Computed values

In₂PAs (No. 156)
functional: GGA-PBE
cell volume V: 112.1 Å³
number of formula units Z: 1

scandium indium sulfide (ScInS₃) (No. 11)
functional: HSE06+D3
volume of the conventional unit cell: 247.2 Å³
number of formula units Z: 2

Mg₃H₄O (No. 164)
functional: r²SCAN+rVV10
conventional cell volume: 83.68 Å³
number of atoms in the cell: 8
volume per atom: 10.46 Å³

intermetallic AgAl₇ (No. 65)
functional: HSE06
unit cell volume (16 atoms): 264.4 Å³

Ti₂MoC₂N (No. 11)
functional: r²SCAN
conventional cell volume: 119.8 Å³
number of atoms in the cell: 12

cementite (Fe₃C)
functional: HSE06+D3
unit cell volume: 157.1 Å³
number of atoms in the cell: 16

chalcopyrite AgAlSe₂ (No. 122)
functional: GGA-PBEsol
unit cell volume (16 atoms): 385.0 Å³

tin zinc nitride (Sn₂ZnN) (No. 194)
functional: r²SCAN
unit cell volume: 143.6 Å³
number of atoms in the cell: 8